Calculated properties

barium digermanide (BaGe2) in P4_332; DFT (r2SCAN); Bader partial charge averaged over Ba sites 1.27 e; Bader partial charge averaged over Ge sites -0.63 e
RhCoHf2Sb2 in Pm; DFT (r2SCAN); CBM effective mass 1.60 m₀
Ir4ZrSc3 in R-3m; DFT (r2SCAN); Fermi-level DOS projected onto Sc 3d orbitals (per eV per Sc atom) 0.24; Fermi-level DOS projected onto Zr 4d orbitals (per eV per Zr atom) 0.38; Fermi-level DOS projected onto Ir 5d orbitals (per eV per Ir atom) 0.47
BiAu3Ca2 in P6/mmm; DFT (r2SCAN); Fermi-level DOS projected onto Ca 3d orbitals (per eV per Ca atom) 0.44; Fermi-level DOS projected onto Au 5d orbitals (per eV per Au atom) 0.073; Fermi-level DOS projected onto Bi 6s orbitals (per eV per Bi atom) 0.024; Fermi-level DOS projected onto Bi 6p orbitals (per eV per Bi atom) 0.66